DFT results

* Heusler AlTiPd2 (space group Fm-3m): r2SCAN+rVV10 unit cell volume (Z = 4) 237.4 Å³, volume per atom 14.84 Å³